Calculated properties

trigonal rubidium bismuth double molybdate (#164) was studied in r²SCAN, where its formation enthalpy equals -2.0 eV atom⁻¹.

the (110) tetragonal Zr<sub>4</sub>ON surface (#109) (half a layer of ON termination above 2 Zr) was studied in r²SCAN, where its electron work function equals 4.1 eV.

Within r²SCAN, Pd2TaAl (P4/mmm) is found to have a reflectance trough wavelength of 420 nm and a dip reflectance of 34 %.

trigonal cerous oxide (#164) (under biaxial strain of -3% in the (11-20) plane) was studied in PBEsol, where its lattice parameter along the a axis equals 3.734 Å, its lattice constant c equals 5.755 Å, its volumetric mass density equals 7.622 g cm⁻³, its average nearest-neighbor distance equals 2.326 Å, its shortest O–neighbor distance in the first coordination shell equals 2.280 Å and its maximum first-shell bond length around oxygen equals 2.631 Å. Experimentally, unstrained Ce2O3 (P-3m1) has a density of 7 g/cm³ (powder, given as specific gravity). Experimentally, unstrained Ce2O3 (hexagonal A-type, P-3m1) has a = 3.89, c = 6.059 Å.

Within r2SCAN with HSE06 band edges, N replacing O in monoclinic bismuth trioxide (#14) (4e (0.22, 0.05, 0.34)) (remark: further charges may be stable) is found to have a ZPL (e⁻ capture at q = 0) of 2.64 eV, an E<sub>rel</sub> (e⁻ capture at q = 0) of 0.62 eV, a ⟨ħω⟩ (e⁻ capture, initial q = 0) of 43 meV, a lower-bound estimate of the Huang–Rhys parameter S for electron trapping in charge state 0 of 14.3 and a luminescence peak if a centre of charge 0 captures an electron radiatively of 2.02 eV.

β-barium fluorozirconate (+3% (001) biaxial strain, out-of-plane dimension fixed) was studied in HSE06, where its lowest Γ-point phonon frequency excluding acoustic modes (imaginary reported as negative) equals 47.15 cm^-1.

Within r2SCAN+rVV10, monoclinic Cu<sub>2</sub>CsICl<sub>2</sub> (#11) is found to have a constant-volume specific heat (Cv, 298 K) of 0.317 kJ/(kg K).

Within r²SCAN, tetragonal W-Ni-Pt compound WNi<sub>4</sub>Pt<sub>4</sub> (#139) is found to have a magnitude of the spin contribution to the nickel magnetic moment in the presence of SOC of 0.50 μB and a total spin moment (SOC included) of 1.97 μB per formula unit.

rhombohedral Li-Au-Al-Sn compound Li<sub>2</sub>Au<sub>4</sub>AlSn (#166) was studied in r²SCAN, where its density of states at the Fermi level equals 0.26 per eV per atom.

hexagonal Y-Ni-In compound Y<sub>3</sub>NiIn<sub>5</sub> (#189) was studied in PBEsol, where its lattice parameter along the a axis equals 7.367 Å, its lattice constant c equals 4.352 Å, its volumetric mass density equals 7.302 g cm⁻³ and its average nearest-neighbor distance equals 2.843 Å.

orthorhombic thallous thiocyanate (#57) was studied in r²SCAN, where its frequency of the highest polar LO mode equals 2081 cm^-1.

NiZn3 (P63/mmc) was studied in r²SCAN, where its Re ε<sub>r</sub> at 633 nm wavelength equals -5.2 and its ε″(633 nm) equals 8.7.

Within r2SCAN+SOC, p-type carriers in triclinic Na<sub>2</sub>C<sub>6</sub>O<sub>4</sub>Br<sub>2</sub>·4H<sub>2</sub>O (#2) is found to have a thermoelectric power at 900 K and a carrier density of 1e+18 cm⁻³ of 740 μV K⁻¹, a thermoelectric power at 900 K and a carrier density of 1e+19 cm⁻³ of 543 μV K⁻¹, a thermoelectric power at 900 K and a carrier density of 1e+20 cm⁻³ of 344 μV K⁻¹ and a thermoelectric power at 900 K and a carrier density of 1e+21 cm⁻³ of 138 μV K⁻¹.

Within r²SCAN, tetragonal V-Al compound V<sub>5</sub>Al<sub>4</sub> (#139) is found to have a magnetization M of 0.0 μB per atom.

C12H16K2N12O16Zn (C2/m) was studied in r2SCAN+rVV10, where its atomic volume equals 9 Å³/atom.

Mg2PdIn (P63/mmc) was studied in r²SCAN, where its reflectance trough wavelength equals 480 nm and its dip reflectance equals 55 %.